Crystal	Case	Theory	Hole mass (harmonic mean over directions) [m_e]
wurtzite aluminium nitride	under uniaxial strain of +3% in the [1-100] direction	WC	0.666